DFT results

compound, symmetry, case, theory, remark, result
Sc3Al5O12, Ia-3d, -, r2SCAN, -, flatness of the crystal's equilibrium form 1; elongation of the equilibrium crystal shape 1; 5 nm particle formation energy -3.349 eV atom⁻¹
PtSSe on MgPSe3, -, -, r²SCAN+rVV10, -, adhesion energy 13.10 meV Å⁻²; interlayer separation 3.565 Å; interface dipole 0.10 eV
trigonal RbNaCeCl6, "P-31c, no. 163", -, r²SCAN+rVV10 shifted to the HSE06 gap, -, "E_onset (direct absorption, α = 1/μm) 3.48 eV; theoretical offset of the absorption onset above the band gap 0.15 eV; E_onset (direct absorption, α = 10/μm) 3.52 eV; direct-transition absorption coefficient α(589 nm) 0.00 per μm; ideal PCE at 0.5 μm absorber thickness (direct transitions only) 1.4 %"
CsCl-type LaIn, Pm-3m, -, r2SCAN, -, G 22 GPa; Young's modulus 58 GPa
CdZnSeS, R3m, (01-18) surface, r2SCAN, -, γ_surf 0.3 J/m^2
amorphous zirconium tantalum lutetium oxide (Zr0.72Ta0.21Lu0.07O2.07), -, -, r²SCAN+rVV10, a learned potential made the glass, material density 6.33 g/cm3
Li2La2Ti3O10, I4/mmm, -, r2SCAN, -, B_0 131 GPa
rhombohedral Sc7BCl12, "R3, no. 146", -, r²SCAN shifted to the HSE06 gap, -, "refractive index n (λ → ∞) 2.99; clamped-ion dielectric permittivity ε(∞) 8.95; real part of the complex refractive index at 589 nm 2.52; long-wavelength birefringence 0.414; birefringence value (Δn) at λ = 589 nm 1.039; E_onset (direct absorption, α = 1/μm) 0.98 eV"
hexagonal PrAuIn, "P-62m, no. 189", -, r2SCAN, -, G 31 GPa; Young's modulus 83 GPa
monoclinic TiNiPd3, "C2/m, no. 12", -, r2SCAN, -, partial DOS of Ti 3d states at E_F per eV and Ti atom 0.58; partial DOS of Ni 3d states at E_F per eV and Ni atom 0.59; partial DOS of Pd 4d states at E_F per eV and Pd atom 0.32
orthorhombic SrPdAl, "Pnma, no. 62", -, r2SCAN, -, ε_2^inter(0.5 eV) 62; ε_2^inter(0.75 eV) 46; ε_2^inter(1 eV) 35; ε_2^inter(1.25 eV) 26; ε_2^inter(1.5 eV) 20; ε_2^inter(2 eV) 14
orthorhombic HgBeO2, "Cccm, no. 66", -, r²SCAN+rVV10, -, V/N 16 A^3/atom
CuAu-type InGaP2, -, n-type conduction, PBEsol on HSE06 bands, -, energy of the highest-frequency phonon mode 45 meV
cubic Mn2CoGa, "F-43m, no. 216", +2.4% biaxial strain in the (111) plane, HSE06, doubtful; without LO-TO splitting, highest Γ-point phonon frequency 240 1/cm
orthorhombic Ca2Bi3, "Immm, no. 71", -, r²SCAN+rVV10, -, average QTAIM charge of Ca 1.39 e; average QTAIM charge of Bi -0.93 e
tetragonal In3SbSe2, "I4/mmm, no. 139", -, PBEsol, -, electronic density of states near the Fermi level (within about 0.2 eV) 0.332 states/eV per atom; G_VRH 25.64 GPa; modulus of elasticity (Hill average) 67.04 GPa; single-crystal elastic constant C11 87.69 GPa; single-crystal elastic constant C12 51.38 GPa; single-crystal elastic constant C13 28.30 GPa
tetragonal IrPt2, "P4/nmm, no. 129", -, r²SCAN+rVV10, -, formation energy 0.0 eV atom⁻¹
infinite-layer CaCuO2, -, -, PBEsol+DMFT, -, long-time d-shell moment in the paramagnet (maximum over sites) 0.219 Bohr magnetons; largest instantaneous d-shell moment m_inst 0.788 Bohr magnetons
MnSc2VO6, P1, at 600 K, r²SCAN+U, -, lattice contribution to the thermal conductivity parallel to a 4.1 W/(m K); κ_ph ∥ b 3.9 W/(m K); lattice thermal conductivity along the c axis 3.8 W/(m K)
tetragonal Sc2PtGe2, "P4/mbm, no. 127", -, r2SCAN, -, L* 73; CIE 1976 a* coordinate 0.00; yellowness (b*) 0.00; colour coordinate C* (CIELAB) 0.00
orthorhombic Au2TeS, "Cmc21, no. 36", -, r2SCAN, doubtful: it relaxed to a cell whose proportions differ from the given one's by over 8%, V/N 25 A^3/atom
B4C, Cm, (010) surface, r²SCAN+rVV10, a learned potential puts a cut that couldn't be used 0.47 J/m² lower, surface electron affinity (semilocal DFT) 2.77 eV; surface ionisation energy I at the semilocal level 5.96 eV
orthorhombic MnRh3Zn2, "Cmmm, no. 65", -, r2SCAN, -, G 85.8 GPa; Young's modulus 224 GPa; Poisson coefficient 0.30; D_calc 10.2 g/cm3; bulk modulus 189 GPa; universal anisotropy factor A_U 0.80
tetragonal ZrTiSi, "I4/mmm, no. 139", +1.2% biaxial strain in the (001) plane, PBEsol, without LO-TO splitting, highest Γ-point phonon frequency 342 1/cm